1. Pd3Cu [I4/mmm]: r2SCAN C11 210 GPa, C12 166 GPa, C13 159 GPa, C33 219 GPa, C44 81.1 GPa, C66 82.1 GPa